Computed values

| Crystal | Space group | Theory | Remark | Result |
|---|---|---|---|---|
| HfTiGe | P4/nmm | r²SCAN | - | cell volume V 105.7 Å³; number of formula units Z 2; volume per atom 17.61 Å³ |
| zincblende niobium(III) nitride | F-43m, cubic | PW91 | - | volume of the conventional unit cell (8 atoms) 110.3 Å³ |
| C14H19NO2 | P21, monoclinic | r²SCAN+rVV10 | - | volume of the unit cell 575.3 Å³; number of atoms in the cell 72; volume per atom 7.990 Å³ |
| MgCuO2 | P3m1, trigonal | PET-OMat-S (machine-learned potential) | - | volume of the conventional unit cell 135.2 Å³; number of formula units Z 3; volume per atom 11.27 Å³ |
| strontium zirconium selenide | Pnma, orthorhombic | HSE06+D3 | - | unit-cell volume (20 atoms) 488.8 Å³ |
| In2Ga2AsP3 | P3m1 | rev-vdW-DF2 | - | conventional cell volume 191.6 Å³; number of formula units Z 1 |
| Mg2Ru3O8 | C2/m | HSE | - | unit cell volume 281.3 Å³; number of atoms in the cell 26 |
| HfTiGe2 | Pmma, orthorhombic | GGA-PBE | - | conventional cell volume 142.3 Å³; number of formula units Z 2 |
| Cu2InAlS3Se | P1 | DFT-LDA | - | cell volume 157.0 Å³; number of formula units Z 1; volume per atom 19.63 Å³ |
| 312 MAX phase Ti3GeC2 | - | DFT-LDA | - | unit cell volume (Z = 2) 140.5 Å³ |
| Na2PtC2 | P-3m1, trigonal | GGA-PBE | - | conventional cell volume (5 atoms) 94.00 Å³ |
| jadarite NaLiHSiB3O8 | - | GGA-PBE | - | unit cell volume (Z = 4) 616.8 Å³ |
| Au5Bi | P2/m, monoclinic | HSE12 | doubtful: it relaxed to a cell whose proportions differ from the given one's by over 8% | volume of the conventional unit cell 116.7 Å³; number of formula units Z 1; volume per atom 19.44 Å³ |
| RbTlF4 | I41/amd | GGA-PBE | - | volume of the unit cell (Z = 4) 404.2 Å³ |
| Mo2RhAl | P4/mmm | HSE | - | unit cell volume (4 atoms) 58.26 Å³ |
| LiErNiSn | F-43m | MACE-MPA-0 (machine-learned potential) | - | volume of the conventional unit cell (16 atoms) 274.9 Å³ |
| SnGe3Te4 | Cmc21, orthorhombic | rev-vdW-DF2 | - | cell volume V 931.6 Å³; number of atoms in the cell 32 |
| perovskite barium hafnium sulfide | - | r²SCAN+rVV10 | - | volume of the conventional unit cell 487.2 Å³; number of atoms in the cell 20 |
| AlAsO4 | I-4 | r²SCAN | - | conventional cell volume 196.4 Å³; number of atoms in the cell 12 |
| Na2MnSnS4 | I-4, tetragonal | r²SCAN+rVV10 | doubtful: it relaxed to a cell whose proportions differ from the given one's by over 8% | cell volume 393.1 Å³; number of atoms in the cell 16 |
| SrPbTeO6 | P312, trigonal | MACE-MPA-0 (machine-learned potential) | - | cell volume V 144.3 Å³; number of atoms in the cell 9 |
| TaV3Ge2C2 | P3m1, trigonal | MACE-MPA-0 (machine-learned potential) | - | volume of the unit cell (8 atoms) 99.50 Å³ |
| V12Ga3Ge | Pmmm, orthorhombic | r²SCAN | - | cell volume 214.7 Å³; number of atoms in the cell 16; volume per atom 13.42 Å³ |
| TbPdCu4 | F-43m, cubic | r²SCAN | - | conventional cell volume (24 atoms) 343.7 Å³ |